DFT results

Within r²SCAN, Hf2TiCu (P4/mmm, No. 123) is found to have a heat of formation of -0.06 eV atom⁻¹.
CuAlSiSe4 (I-4, No. 82) was studied in r2SCAN+SOC, where its spin splitting of the valence band equals 0.00 meV, its valence-band spin-splitting strength α_v equals 0.09 eV Å and its SOC-induced conduction-band spin splitting equals 10 meV.
V2RhIr (Amm2) was studied in r²SCAN, where its plasma frequency equals 3.41 eV, its Fermi velocity v_F (rms) equals 3.93 ×10⁵ m/s, its product of electrical resistivity ρ and carrier mean free path λ equals 17.8 ×10⁻¹⁶ Ω m², its lowest plasma frequency ω_p equals 2.88 eV, its maximum plasma frequency equals 4.19 eV and its resistivity × MFP along the best axis equals 11.9 ×10⁻¹⁶ Ω m².
AgAu3 (I4/mmm, No. 139) was studied in r²SCAN, where its dip position in the reflection spectrum equals 420 nm and its minimum reflectance of the dip equals 40 %.
Sr3MgIn (Cmcm, No. 63) was studied in r²SCAN, where its principal EFG component V_zz at the Mg site equals -0.20 ×10²¹ V/m², its (V_xx − V_yy)/V_zz at the Mg site equals 0.03, its magnitude of the Mg quadrupole coupling constant equals 0.978 MHz, its highest NQR transition frequency for Mg equals 0.293 MHz, its principal EFG component V_zz at the In site equals 2.31 ×10²¹ V/m² and its (V_xx − V_yy)/V_zz at the In site equals 0.19.
Hf2Sn (Cmmm, No. 65) (biaxially strained by -1% in the (100) plane) was studied in PET-OMat-S (machine-learned potential), where its frequency of the lowest Γ-point optical mode (negative values denote imaginary frequencies) equals 83.67 cm⁻¹.
CuGe2P3 (Cc, No. 9) was studied in r²SCAN, where its square root of the per-axis mean-square displacement (MSD) of Cu at 298 K equals 0.090 angstrom, its square root of the per-axis mean-square displacement (MSD) of Ge at 298 K equals 0.079 angstrom and its square root of the per-axis mean-square displacement (MSD) of P at 298 K equals 0.080 angstrom.
Ti2Pd9In (P4/mmm, No. 123) was studied in r²SCAN, where its dip position in the reflection spectrum equals 460 nm and its minimum reflectance of the dip equals 61 %.
C5H8F4N2O (C2/c, No. 15) (biaxially strained by +0.75% in the (001) plane) was studied in HSE06+BSE, where its ground-state direct-exciton binding energy equals 3.236 eV and its n at 589 nm including e–h interaction equals 1.610.
Within r²SCAN, CrAu14Sn (Amm2, No. 38) is found to have a Sn 5p orbital occupancy per atom of 2.9 and a centre of gravity of the occupied Sn 5p states with respect to the Fermi energy of -4.33 eV.
Within r²SCAN, RhInGa3 (P1, No. 1) is found to have an optical absorption per unit volume of a small spherical particle in water between 400 and 700 nm of 14 μm²/μm³ and an optical absorption per unit volume of a small spherical particle in water between 700 and 1350 nm of 3.8 μm²/μm³.
NaBiW2O8 (I-4, No. 82) was studied in r²SCAN, where its m_h (∥ ab) equals 1.2 m_e.
Within r2SCAN+rVV10, C18H14O3 (P-1) is found to have an average atomic basin volume of carbon from Bader analysis of 9.3 Å3, an average atomic basin volume of hydrogen from Bader analysis of 6.4 Å3 and an average atomic basin volume of oxygen from Bader analysis of 15.7 Å3.
Within r²SCAN, melt-quenched amorphous Co0.73Y0.19Hf0.08 (remark: a learned potential made the glass) is found to have a mass per unit volume of 8.10 g/cm³.
Within r²SCAN, Co2NiInC (P4/mmm, No. 123) is found to have a Co–C nearest-neighbor distance of 1.91 angstrom, a Ni–C nearest-neighbor distance of 1.92 angstrom and a Ni–In nearest-neighbor distance of 2.70 angstrom.
Within r2SCAN+U, ZnNi2TeO6 (Pnnm, No. 58) is found to have a shear modulus of 77.5 GPa, a Young's modulus E of 202 GPa, a Poisson ratio (ν) of 0.30, a theoretical density of 6.18 g/cm³, a bulk modulus of 166 GPa and an elastic anisotropy (universal index) of 0.13.
Within HISS, In4GaPAs4 (R3m) (+3% biaxial strain in the (0001) plane) is found to have a theoretical band gap of 0.64 eV.
Within HSE06+D3, LuScTe2BrCl (Pmm2, No. 25) (biaxially strained by +1.5% in the (001) plane) is found to have a frequency of the lowest Γ-point optical mode (negative values denote imaginary frequencies) of 49.33 cm⁻¹.
Within r²SCAN, Sc5Cu4In (P4/mmm, No. 123) is found to have a spectral width of the indefinite-permittivity range of 0.00 eV and a ⟨ε_2^inter⟩ (800–2500 nm) of 19.
Lu15TaW7TcO48 (P1, No. 1) was studied in r²SCAN, where its largest atomic magnetic moment equals 1.68 Bohr magnetons, its saturation magnetic polarisation J_s equals 0.00 T and its ferromagnetic stabilization energy relative to the lowest competing magnetic order equals -1 meV per magnetic atom.
Within HSE06, a (10-11)-oriented hcp Al surface (P6_3/mmc, No. 194) (slab thickness = 19.6 Å) is found to have a workfunction of 4.07 eV. In experiments on Al (Fm-3m), the work function is 4.41 eV.
Ti5Ru4Al (P4/mmm) was studied in r2SCAN-L, where its density of electronic states g(E) within roughly 0.2 eV on either side of the Fermi level equals 0.521 states/eV per atom.
Within r²SCAN, Mg3Ni4Ga2 (C2/m, No. 12) is found to have an optical absorption per unit volume of a small spherical particle in water between 400 and 700 nm of 22 μm²/μm³ and an optical absorption per unit volume of a small spherical particle in water between 700 and 1350 nm of 5.8 μm²/μm³.
MnPt9In2 (P4/mmm) was studied in r²SCAN, where its average QTAIM charge of Mn equals 1.13 e, its average QTAIM charge of Pt equals -0.38 e and its average QTAIM charge of In equals 1.14 e.
Within r²SCAN, Y3NiCu3 (C2/m, No. 12) is found to have an unscreened Drude ħω_p of 3.17 eV, a smallest eigenvalue of the unscreened plasma frequency tensor of 2.54 eV, a lowest volume plasmon energy E_p of 12.70 eV, a localised surface plasmon Q factor (−ε_1/ε_2) for 633 nm light of 0.52, a solar-weighted absorptance of an optically thick sample of 37 % and a daylight transmission at 10 nm thickness of 31 %.
Within HSE06+SOC, negative charge carriers (e⁻) in Sr2CaMgSe4 (P2/m, No. 10) is found to have a thermopower at 300 K for a doping level of 1e+18 cm⁻³ of -455 uV/K, a thermopower at 300 K for a doping level of 1e+19 cm⁻³ of -265 uV/K, a thermopower at 300 K for a doping level of 1e+20 cm⁻³ of -114 uV/K and a thermopower at 300 K for a doping level of 1e+21 cm⁻³ of -33 uV/K.
an I4_1md TaP(001)/P6_3/mmc Ru(0001) junction, lattice match 2 was studied in r2SCAN+rVV10, where its minimum atom–atom distance between film and substrate equals 2.57 angstrom and its work function difference (TaP minus Ru) equals -0.695 eV.
Within HSE06, Pd7Zn (I4/mmm, No. 139) is found to have a frequency of the lowest Γ-point optical mode (negative values denote imaginary frequencies) of 97.42 cm⁻¹.
Within r2SCAN+rVV10, a P6_3/mmc TiSe(10-10)/Pm-3m Ti3AlC(100) junction is found to have a work of separation W_sep of 2.14 J/m^2, a minimum atom–atom distance between film and substrate of 2.02 angstrom and a work function difference (TiSe minus Ti3AlC) of -0.39 eV.
LiCu3Br4 (I-42m, No. 121) was studied in r2SCAN shifted to the HSE06 gap, where its photon energy hν at the 1 per micron onset of direct absorption equals 2.84 eV, its theoretical absorption edge offset above E_g equals 0.02 eV, its photon energy hν at the 10 per micron onset of direct absorption equals 4.75 eV, its direct optical absorption coefficient α at λ = 589 nm equals 0.00 per μm and its ideal solar conversion efficiency of a 0.5 micron thick PV cell without phonon-assisted absorption equals 6.3 %.
Within r2SCAN+rVV10, amorphous Ge21As18Te47Se14 (remark: a learned potential made the glass) is found to have a harmonic heat capacity at 100 K of 0.188 J g⁻¹ K⁻¹, a harmonic heat capacity at 150 K of 0.217 J g⁻¹ K⁻¹, a harmonic heat capacity at 200 K of 0.230 J g⁻¹ K⁻¹, a harmonic heat capacity at 250 K of 0.237 J g⁻¹ K⁻¹, a harmonic heat capacity at 300 K of 0.240 J g⁻¹ K⁻¹ and a harmonic heat capacity at 400 K of 0.245 J g⁻¹ K⁻¹.
delafossite AgInO2 (R-3m) was studied in r²SCAN, where its specific heat c at T = 300 K equals 0.326 J g⁻¹ K⁻¹.